Simulation summary

r²SCAN run on Pd3Te2 (space group Cmcm) finished: electronic DOS at the Fermi energy = 0.53 per eV per atom
GGA-PBEsol run on Cu3TeSe2 (space group Imm2), (013)-oriented surface finished: surface formation energy = 0.43 J m⁻²